Calculations on MoNb3O8 (space group Cm, #8) with r2SCAN+U yield a conventional cell volume (Z = 2) of 333.1 Å³. With DFT-PBEsol, we obtain for Pt3PdGeSi3 (space group Pm, #6) a unit cell volume (Z = 1) of 120.8 Å³. Calculations on ZnMg3O4 (space group R-3m, #166) with MACE-MPA-0+D3(BJ) (machine-learned potential) yield a unit cell volume (hexagonal axes) of 227.6 Å³ and a number of formula units Z of 3. With PBEsol0, we obtain for SnPbGe3Si3 (space group Pm) a unit cell volume of 193.8 Å³ and a number of atoms in the cell of 8. With DFT-PBEsol, we obtain for NbZrHf3C3N2 (space group Imm2, #44) a volume of the unit cell of 234.7 Å³ and a number of formula units Z of 2. With PET-OMat-S+D3(BJ) (machine-learned potential), we obtain for GaSc4YN6 (space group P3m1, #156) a cell volume (Z = 1) of 137.4 Å³ and a volume per atom of 11.45 Å³. Calculations on PbSnO3 (space group P4mm) with DFT-r2SCAN (remark: doubtful) yield a unit-cell volume (Z = 1) of 68.86 Å³. Calculations on Al3MnTa2 (space group R-3m, #166) with DFT-r2SCAN yield a conventional cell volume (hexagonal axes, Z = 3) of 274.0 Å³. Calculations on rock-salt CdTe (space group Fm-3m) with DFT-r2SCAN yield a unit cell volume of 225.2 Å³, a number of formula units Z of 4 and a volume per atom of 28.15 Å³. With HSE06+D3, we obtain for CdIn2S4 (space group Fd-3m) a unit cell volume of 1251 Å³ and a number of atoms in the cell of 56. Calculations on SnNiCoSc (space group F-43m, #216) with DFT-r2SCAN yield a unit-cell volume (16 atoms) of 243.2 Å³. With PET-MAD-S 1.6 (machine-learned potential), we obtain for kotoite-type Mg3B2O6 a unit cell volume (Z = 2) of 203.8 Å³. Calculations on Nb5TaN6 (space group P-62m, #189) with HSEsol yield a volume of the unit cell (Z = 1) of 123.5 Å³ and a volume per atom of 10.29 Å³. With DFT-PBEsol, we obtain for In4GaAs2Sb3 (space group Cm) a volume of the conventional unit cell of 615.0 Å³ and a number of atoms in the cell of 20. Calculations on Ta2Nb2WGe5 (space group R-3m) with DFT-PBEsol yield a volume of the unit cell (hexagonal axes, Z = 3) of 519.6 Å³. Calculations on MoHfTiSi6 (space group P2, #3) with r2SCAN+SOC yield a unit cell volume (9 atoms) of 129.4 Å³. Calculations on sodium sulphate (Na2SO4) (space group P-3m1, #164) with r2SCAN+rVV10 yield a unit cell volume (Z = 2) of 167.7 Å³ and a volume per atom of 11.98 Å³. With DFT-r2SCAN, we obtain for Sc2PbTe4 (space group C2/m, #12) a volume of the conventional unit cell (14 atoms) of 466.5 Å³ and a volume per atom of 33.32 Å³. With WC, we obtain for ZnCd5Te6 (space group R3, #146) a unit cell volume (hexagonal axes, 36 atoms) of 1202 Å³. With DFT-HSE06, we obtain for Ta8MnMo (space group P-1) a volume of the unit cell of 171.2 Å³ and a number of formula units Z of 1. With DFT-r2SCAN, we obtain for zinc-blende GaSb (space group F-43m) a cell volume V of 230.8 Å³, a number of formula units Z of 4 and a volume per atom of 28.85 Å³. Calculations on Ga3Ta (space group Pm-3m, #221) with DFT-PBEsol yield a conventional cell volume of 62.92 Å³ and a number of formula units Z of 1. With GAM, we obtain for Ag4Al (space group Immm) a conventional cell volume (10 atoms) of 180.4 Å³. With DFT (LDA), we obtain for AgSr2O2I (space group R-3m, #166) a unit cell volume (hexagonal axes) of 416.5 Å³ and a number of atoms in the cell of 18.